Simulation summary

Q: What does DFT (PBEsol) give for xenon (Im-3m) (remark: doubtful: it includes the strain energy of another functional's geometry)?
A: The energy relative to the face-centred cubic (fcc) structure is 2.45 meV per atom.